Formula	Symmetry	System	Theory	Remark	Result
Li$_{3}$Gd(BO$_{3}$)$_{2}$	No. 14	-	r²SCAN	-	elastic stiffness constant C$_{11}$ 166 GPa; elastic stiffness constant C$_{12}$ 78.0 GPa; elastic stiffness constant C$_{13}$ 52.9 GPa; elastic stiffness constant C$_{22}$ 113 GPa; elastic stiffness constant C$_{23}$ 49.1 GPa; elastic stiffness constant C$_{33}$ 152 GPa
magnesium boron nitride	No. 123	+2% axial strain along [001] at fixed cross-section	r²SCAN	without LO-TO splitting	highest Γ-point phonon frequency 1755 cm-1
lithium dihydrogen phosphate	No. 33	negative charge carriers (e⁻)	r2SCAN + SOC	-	(PF/τ)_max (300 K) 3.1 ×10¹⁰ W/(m K² s); (PF/τ)_max (600 K) 8.7 ×10¹⁰ W/(m K² s); (PF/τ)_max (900 K) 16 ×10¹⁰ W/(m K² s)
Tl$_{3}$Np$_{2}$TiS$_{6}$	No. 12	-	HSE	-	calculated band gap E$_{g}$ 1.21 eV